Computed values

At the r2SCAN+rVV10 level, ZnAl3ZrN5 (No. 160) shows a cell volume (hexagonal axes) of 668.4 Å³, a number of formula units Z of 6 and a volume per atom of 11.14 Å³.
According to MACE-MPA-0 (machine-learned potential), CoNiB2 (No. 38) has a cell volume of 63.06 Å³ and a number of formula units Z of 2.
According to r2SCAN+rVV10, Sr2YbS3 (No. 164) has a cell volume of 150.7 Å³ and a number of formula units Z of 1.
According to r2SCAN+SOC, In6Al2P5As3 (Cm) has a cell volume of 807.7 Å³ and a number of formula units Z of 2.
According to DFT-r2SCAN, BiCdF6 (No. 163) has a cell volume of 264.2 Å³ and a number of formula units Z of 2.
At the MS2 level, ZnSe (No. 160) shows a cell volume (hexagonal axes, 18 atoms) of 405.5 Å³ and a volume per atom of 22.53 Å³.
At the PET-OMat-S (machine-learned potential) level, Nb3Ga4 (Immm) shows a cell volume (Z = 2) of 234.7 Å³.
According to r2SCAN+U+rVV10, Ba16SrV7I48 (No. 2) has a cell volume (72 atoms) of 2872 Å³ and a volume per atom of 39.89 Å³.
According to DFT-r2SCAN, LaAuCuGa2 (No. 129) has a cell volume (Z = 2) of 194.4 Å³.
At the DFT-HSE06 level, antiperovskite Ca3AuN shows a cell volume of 112.8 Å³, a number of atoms in the cell of 5 and a volume per atom of 22.55 Å³.
According to DFT-r2SCAN, Tl3Ba7F23 (No. 147) has a cell volume of 1135 Å³ and a number of atoms in the cell of 66.
At the LAK level, TaNbMoAl (No. 99) shows a cell volume of 69.66 Å³ and a number of atoms in the cell of 4.
At the DFT-PBE level, YCo3Si2 (No. 74) shows a cell volume (Z = 4) of 326.2 Å³ and a volume per atom of 13.59 Å³.
At the DFT-r2SCAN level, Nb3Ga2B4 (No. 71) shows a cell volume of 206.5 Å³ and a number of atoms in the cell of 18.
At the DFT-r2SCAN level, Zn2Ti3O8 (Pmn21) shows a cell volume (Z = 2) of 278.7 Å³.
At the r2SCAN+rVV10 level, KSr2TiTa3Ru8Sn4 (No. 123) shows a cell volume (19 atoms) of 408.3 Å³ and a volume per atom of 21.49 Å³.